PBEsol run on tetragonal CaIrSi3 (I4mm) finished: unit cell volume = 171.4 Å³, number of formula units Z = 2, volume per atom = 17.14 Å³